Computed values

When the calcium rhodium platinum germanide Ca₂Rh₃PtGe₄ (P-4m2) is calculated with r²SCAN, the incompressibility is 128 GPa. When the copper niobium oxide Cu₃Nb₂O₈ (P-1) is calculated with r²SCAN, the conduction-band effective mass is 3.00 m_e. When ZrNb2Ru (Immm) is calculated with r²SCAN, the ρλ product along the least favorable axis is 17.7 ×10⁻¹⁶ Ω m². We ran rMS-RPBEl on the zirconium telluride ZrTe (Fm-3m) and found that its formation energy per atom is -0.52 eV/atom. We ran r²SCAN+rVV10 on RbCs₂AsCl₆ (Fm-3m) and found that its energy above the ground-state hull is 54 meV per atom, its cohesion energy is 3.09 eV/atom and its mass density is 3.17 g/cc. We ran r²SCAN+rVV10 on C₁₀H₆N₈ (P2₁/c) and found that its energy above the ground-state hull is 371 meV per atom, its cohesion energy is 5.17 eV/atom and its mass density is 1.68 g/cc. We ran r²SCAN on the Co-Ni-Pd-Cu compound Co₆Ni₄Pd₃Cu₁₁ (I4/mmm) (remark: the magnetic order is undecided) and found that its maximum local magnetic moment is 2.03 μ_B, its μ_0M is 0.57 T, its spin polarization ratio at the Fermi energy (absolute value) is 42 % and its energetic preference for ferromagnetism over the lowest-lying alternative ordering is 0.0 meV per magnetic atom. We ran GGA-PBEsol on PTeS (C2/m) and found that its lowest zone-center optical phonon frequency (negative if imaginary) is -70.23 cm-1. We ran r²SCAN+rVV10 with HSE06 band edges on a tetragonal Ta₂Ni(101)/cubic CaO(100) stack (remark: this method failed a lab check: a barrier's change between two metals on one substrate) and found that its barrier height Φ_Bn is 1.08 eV and its barrier height Φ_Bp is 4.23 eV. When SnS monolayer in contact with ZrSiTe is calculated with r²SCAN+rVV10 with HSE06 band edges (remark: this method failed a lab check: a barrier's change between two contacts, against spectra), the barrier height Φ_Bn is 1.754 eV and the barrier height Φ_Bp is 0.384 eV. When AlAs/GaAs on a (110) AlAs substrate is calculated with HSE06 + spin-orbit coupling, the conduction band offset E_c(GaAs) − E_c(AlAs) is -0.126 eV, the valence band offset E_v(AlAs) − E_v(GaAs) is -0.600 eV, the calculated band gap of AlAs is 1.99 eV and the calculated band gap of GaAs is 1.27 eV. In experiments on the interface of AlAs with GaAs, the valence band offset is 0.55 eV (GaAs's edge is the higher, GaAs/AlAs superlattice, approximate, photoluminescence). In experiments on the interface of GaAs with AlAs, the conduction band offset is 0.29 eV (AlAs's edge is the higher, 300 K). When Hg₂ZnSeTe₂ (P3m1) is calculated with LDA, the elastic tensor component C44 is 15.54 GPa, the VRH Poisson's ratio is 0.349, the isotropic aggregate V_P is 3.174 km/s, the transverse wave speed c_T in a polycrystalline solid is 1.528 km/s and the θ_D^el is 165.0 K. We ran r²SCAN on the Sc-Pd-Al compound ScPd₈Al₂ (Immm) and found that its mean Sc Bader volume is 9.7 Å^3, its mean Pd Bader volume is 18.3 Å^3 and its mean Al Bader volume is 6.2 Å^3. When hole carriers in Al₂Ga₂As₂O₉ (Pbam) is calculated with r²SCAN + spin-orbit coupling, the thermopower S with 1e+18 carriers/cm³ at 300 K is 763 μV/K, the thermopower S with 1e+19 carriers/cm³ at 300 K is 565 μV/K, the thermopower S with 1e+20 carriers/cm³ at 300 K is 370 μV/K and the thermopower S with 1e+21 carriers/cm³ at 300 K is 189 μV/K. We ran r²SCAN on CaIn2S4 (Cccm) and found that its second-order elastic constant C44 is 10.5 GPa, its second-order elastic constant C55 is 16.2 GPa and its second-order elastic constant C66 is 18.6 GPa. We ran MACE-MPA-0 (machine-learned potential) on the iron cobalt copper boride Fe₂CoCuB₄ (Imm2) (uniaxial strain ε = -1.6% along [100]) and found that its strain energy per atom is 1.330 meV per atom and its uniaxial normal stress (compression negative) is -3.381 GPa. We ran r²SCAN on Y4C2SeS (P-6m2) and found that its VB1–VB2 splitting is 0.00 eV. When SiC (P3m1) (-1% uniaxial strain along [1-100]) is calculated with B1WC, the strong-absorption onset (α = 10 μm⁻¹) is 5.642 eV, the reflectance at 589 nm is 19.00 %, the refractive index at 589 nm is 2.546, the extinction coefficient at 589 nm is 0.000, the refractive index at 193 nm is 3.743 and the extinction coefficient at 193 nm is 0.633. Experiment gives unstrained SiC (phase not stated) a refractive index of 2.65 (visible). We ran r²SCAN on TiRb₂TeO₆ (R3) and found that its Rb 4p orbital occupancy per atom is 6.0, its rubidium 4p band centre (filled states only, valence band top at zero) is -8.69 eV, its Ti 3d orbital occupancy per atom is 1.9, its titanium 3d band centre (filled states only, valence band top at zero) is -2.41 eV, its Te 5s orbital occupancy per atom is 0.7 and its tellurium 5s band centre (filled states only, valence band top at zero) is -8.59 eV. When amorphous C64H36 at 2.627 g/cm³ is calculated with r²SCAN+rVV10 (remark: a learned potential made the glass; the glass is under strong stress), the vibrational specific heat (harmonic, T = 100 K) is 0.0823 kJ/(kg K), the vibrational specific heat (harmonic, T = 150 K) is 0.209 kJ/(kg K), the vibrational specific heat (harmonic, T = 200 K) is 0.370 kJ/(kg K), the vibrational specific heat (harmonic, T = 250 K) is 0.553 kJ/(kg K), the vibrational specific heat (harmonic, T = 300 K) is 0.748 kJ/(kg K) and the vibrational specific heat (harmonic, T = 400 K) is 1.13 kJ/(kg K). When a neutral O vacancy in Sr2MoO4 (Pbca) (site 8c at -0.0 0.66 0.46, O-rich) is calculated with r²SCAN+U, the change in net magnetisation is 2 μ_B. We ran MACE-MPA-0 (machine-learned potential) on the barium calcium titanium oxide Ba₂Ca₄TiO₈ (I4/mmm) and found that its elastic tensor component C44 is 30.89 GPa, its VRH Poisson's ratio is 0.288, its isotropic aggregate V_P is 6.043 km/s, its transverse wave speed c_T in a polycrystalline solid is 3.299 km/s and its θ_D^el is 426.7 K. When Sr₅Ge₅Si₂ (C2/m) is calculated with r²SCAN, the abs. cross section per particle volume (small sphere in water, 400–700 nm) is 15 μm²/μm³ and the abs. cross section per particle volume (small sphere in water, 700–1350 nm) is 9.4 μm²/μm³. When Bi₂GeSe₄ (R3m) is calculated with r²SCAN+rVV10 and r²SCAN, the wavenumber of the most intense infrared band is 93 cm-1, the I_IR of the strongest band is 2092 km/mol, the total IR intensity is 3019 km/mol and the highest polar LO phonon frequency is 202 cm-1. We ran r²SCAN+rVV10 on the W(110)–Si-ended CoSi(111) interface and found that its work of separation is 4.73 J/m2, its W_ad (capped at 2γ_metal) is 4.73 J/m2, its contact angle is 78 deg and its film–substrate separation is 1.68 Å. When the barium copper indium sulfide Ba₂CuInS₄ (P2₁/c) is calculated with r²SCAN, the mean atomic volume is 27.3 Å3/atom. When the Fe-Ir-Pt compound Fe₂IrPt₈ (C2/m) is calculated with r²SCAN, the ρλ product along the least favorable axis is 18.8 ×10⁻¹⁶ Ω m² and the degree of spin polarization of the current is 11 %. When rock-salt KI is calculated with r²SCAN+rVV10, the modulus of elasticity in shear is 7.2 GPa, the modulus of elasticity in tension is 18.4 GPa, the Poisson's coefficient ν is 0.28, the mass density is 3.21 g/cc, the K is 14.0 GPa and the universal anisotropic index is 3.1. As measured, it has a shear modulus of 6.21 GPa, a Young's modulus of 15 GPa (polycrystal, 298 K), a Poisson's ratio of 0.289 (rock salt, single crystal, 295 K, Hill average of single-crystal constants, ultrasonic pulse), a density of 3.13 g/cm³ (cubic, specific gravity) and a bulk modulus of 11.7 GPa (NaCl structure, 298 K, adiabatic). We ran r²SCAN+rVV10 on RbNaHgCl4 (P21/m) and found that its main component V_zz of the EFG tensor at Rb is -2.79 ×10²¹ V/m², its Rb quadrupolar asymmetry parameter η_Q is 0.26, its Rb NQCC (absolute value) is 9.00 MHz, its highest zero-field quadrupole resonance frequency of the Rb nuclei is 4.55 MHz, its main component V_zz of the EFG tensor at Na is 0.90 ×10²¹ V/m² and its Na quadrupolar asymmetry parameter η_Q is 0.37. We ran r²SCAN+rVV10 on trigonal Te and found that its energy above the ground-state hull is 0.0 meV per atom, its cohesion energy is 2.51 eV/atom and its mass density is 6.19 g/cc. In the lab, it shows a cohesive energy of 197 kJ/mol (atomisation energy) and a density of 6.24 g/cm³ (hexagonal-rhombohedral, metallic). We ran r²SCAN+rVV10 on the thallium protactinium plutonium telluride Tl₃Pa₂PuTe₆ (C2/m) and found that its calculated minimum vertical gap between the valence and conduction bands is 0.10 eV and its calculated E_g^SOC is 0.00 eV. We ran r²SCAN on LaPtAl (P-62m) and found that its density of states at the Fermi energy including spin-orbit interaction is 0.56 per eV per atom and its E_coh (SOC) is 5.30 eV/atom.